{"compound": "Mg3As2 (trimagnesium diarsenide)", "space_group": "Pn-3m", "method": "PW91", "unit cell volume (Z = 2) [Å³]": 246.0}
{"compound": "fluorite-type silicon(IV) oxide", "method": "non-SCC DFTB (tight binding)", "unit cell volume (12 atoms) [Å³]": 89.60}